Simulation summary

## glassy Ge23Sb6Se47S24
r²SCAN+rVV10 results
remark: a learned potential made the glass; this method failed its lab check; its conductivities tend to be low
κ_AF(600 K): 0.132 W/(m·K)

## glassy 79SnO2-13SiO2-8ZnO (mol%)
r²SCAN+rVV10 results
remark: a learned potential made the glass; this method failed its lab check; its conductivities tend to be low
κ_AF(100 K): 0.390 W/(m·K)
κ_AF(150 K): 0.517 W/(m·K)
κ_AF(200 K): 0.604 W/(m·K)
κ_AF(250 K): 0.665 W/(m·K)
κ_AF(400 K): 0.761 W/(m·K)
κ_AF(500 K): 0.790 W/(m·K)

## glassy 45SnO2-23ZnO-21GeO2-11SiO2 (mol%)
r²SCAN+rVV10 results
remark: a learned potential made the glass; this method failed its lab check; its conductivities tend to be low
κ_AF(100 K): 0.391 W/(m·K)
κ_AF(150 K): 0.507 W/(m·K)
κ_AF(200 K): 0.584 W/(m·K)
κ_AF(250 K): 0.636 W/(m·K)
κ_AF(400 K): 0.719 W/(m·K)
κ_AF(500 K): 0.745 W/(m·K)

## glassy 27.4In2O3-28GeO2-24.2SnO2-20.4SiO2 (mol%)
r²SCAN+rVV10 results
remark: a learned potential made the glass; this method failed its lab check; its conductivities tend to be low
κ_AF(100 K): 0.385 W/(m·K)
κ_AF(150 K): 0.497 W/(m·K)
κ_AF(200 K): 0.571 W/(m·K)
κ_AF(250 K): 0.621 W/(m·K)
κ_AF(400 K): 0.700 W/(m·K)
κ_AF(500 K): 0.724 W/(m·K)

## glassy As20Ge15Se45Te20
r²SCAN+rVV10 results
remark: a learned potential made the glass; this method failed its lab check; its conductivities tend to be low
κ_AF(600 K): 0.131 W/(m·K)

## glassy 79Al2O3-11.4Lu2O3-9.5SiO2 (mol%)
r²SCAN+rVV10 results
remark: a learned potential made the glass; this method failed its lab check; its conductivities tend to be low
κ_AF(100 K): 0.447 W/(m·K)
κ_AF(150 K): 0.708 W/(m·K)
κ_AF(200 K): 0.911 W/(m·K)
κ_AF(250 K): 1.06 W/(m·K)
κ_AF(400 K): 1.32 W/(m·K)
κ_AF(500 K): 1.40 W/(m·K)

## glassy 43.9Ta2O5-56.1GeO2 (mol%)
r²SCAN+rVV10 results
remark: a learned potential made the glass; this method failed its lab check; its conductivities tend to be low
κ_AF(100 K): 0.333 W/(m·K)
κ_AF(150 K): 0.436 W/(m·K)
κ_AF(200 K): 0.507 W/(m·K)
κ_AF(250 K): 0.559 W/(m·K)
κ_AF(400 K): 0.651 W/(m·K)
κ_AF(500 K): 0.683 W/(m·K)

## glassy 38.9In2O3-36.1SnO2-25SiO2 (mol%)
r²SCAN+rVV10 results
remark: a learned potential made the glass; this method failed its lab check; its conductivities tend to be low
κ_AF(600 K): 0.791 W/(m·K)

## amorphous Zn69W19Ge12 oxide
r²SCAN+rVV10 results
remark: a learned potential made the glass; this method failed its lab check; its conductivities tend to be low
κ_AF(100 K): 0.383 W/(m·K)
κ_AF(150 K): 0.481 W/(m·K)
κ_AF(200 K): 0.544 W/(m·K)
κ_AF(250 K): 0.586 W/(m·K)
κ_AF(400 K): 0.655 W/(m·K)
κ_AF(500 K): 0.677 W/(m·K)

## amorphous Al70Zr12Ba11Si7 oxide
r²SCAN+rVV10 results
remark: a learned potential made the glass; this method failed its lab check; its conductivities tend to be low
κ_AF(600 K): 1.17 W/(m·K)

## glassy As13Se48Te39
r²SCAN+rVV10 results
remark: a learned potential made the glass; this method failed its lab check; its conductivities tend to be low
κ_AF(100 K): 0.135 W/(m·K)
κ_AF(150 K): 0.140 W/(m·K)
κ_AF(200 K): 0.142 W/(m·K)
κ_AF(250 K): 0.143 W/(m·K)
κ_AF(400 K): 0.144 W/(m·K)
κ_AF(500 K): 0.144 W/(m·K)

## glassy Si40N35H25 (2.564 g/cm3)
r²SCAN+rVV10 results
remark: a learned potential made the glass; this method failed its lab check; its conductivities tend to be low
κ_AF(100 K): 0.411 W/(m·K)
κ_AF(150 K): 0.621 W/(m·K)
κ_AF(200 K): 0.775 W/(m·K)
κ_AF(250 K): 0.890 W/(m·K)
κ_AF(400 K): 1.10 W/(m·K)
κ_AF(500 K): 1.17 W/(m·K)

## glassy 83SnO2-17In2O3 (mol%)
r²SCAN+rVV10 results
remark: a learned potential made the glass; this method failed its lab check; its conductivities tend to be low
κ_AF(100 K): 0.438 W/(m·K)
κ_AF(150 K): 0.589 W/(m·K)
κ_AF(200 K): 0.697 W/(m·K)
κ_AF(250 K): 0.773 W/(m·K)
κ_AF(400 K): 0.892 W/(m·K)
κ_AF(500 K): 0.928 W/(m·K)

## glassy 54ZrO2-38HfO2-8BaO (mol%)
r²SCAN+rVV10 results
remark: a learned potential made the glass; this method failed its lab check; its conductivities tend to be low
κ_AF(100 K): 0.412 W/(m·K)
κ_AF(150 K): 0.576 W/(m·K)
κ_AF(200 K): 0.697 W/(m·K)
κ_AF(250 K): 0.783 W/(m·K)
κ_AF(400 K): 0.918 W/(m·K)
κ_AF(500 K): 0.960 W/(m·K)

## glassy 65.6ZnO-31.8SnO2-2.6Ga2O3 (mol%)
r²SCAN+rVV10 results
remark: a learned potential made the glass; this method failed its lab check; its conductivities tend to be low
κ_AF(600 K): 0.927 W/(m·K)

## glassy Ge32Te35S33
r²SCAN+rVV10 results
remark: a learned potential made the glass; this method failed its lab check; its conductivities tend to be low
κ_AF(100 K): 0.126 W/(m·K)
κ_AF(150 K): 0.135 W/(m·K)
κ_AF(200 K): 0.139 W/(m·K)
κ_AF(250 K): 0.141 W/(m·K)
κ_AF(400 K): 0.143 W/(m·K)
κ_AF(500 K): 0.144 W/(m·K)